Computed values

Formula & Symmetry & System & Theory & Seebeck coefficient at 300 K (doping 1e+18 per cm³) [μV/K] & Seebeck coefficient at 300 K (doping 1e+19 per cm³) [μV/K] & Seebeck coefficient at 300 K (doping 1e+20 per cm³) [μV/K] & Seebeck coefficient at 300 K (doping 1e+21 per cm³) [μV/K] \\
\hline
AgK$_2$S$_4$Ta & Fddd & valence-band holes & HSE06 + SOC & 600 & 403 & 212 & 70 \\